Computed values

Compound & Functional & Result \\
\hline
film of Hf$_{3}$Si$_{2}$ on InAs(110) & DFT-r2SCAN & interface energy 0.726 J/m² \\
TiCu on β-Ga2O3(001) & DFT-r2SCAN & interface energy -4.38 J/m² \\
film of Nb$_{4}$N$_{5}$ on BAs(001) & DFT-r2SCAN & interface energy 1.22 J/m² \\
film of Y$_{3}$Si$_{5}$ on Ge(111) & DFT-r2SCAN & interface energy -0.384 J/m² \\
Ag/Ta metal–metal heterointerface & DFT-r2SCAN & interface energy 0.917 J/m²; work of separation 2.564 J/m² \\
film of NiGe on CdTe(001) & DFT-r2SCAN & interface energy 1.15 J/m² \\
film of Pd on Ga$_{2}$AsP(110) & DFT-r2SCAN & interface energy -1.72 J/m² \\
film of NbRh on SiGe(110) & DFT-r2SCAN & interface energy 0.07 J/m² \\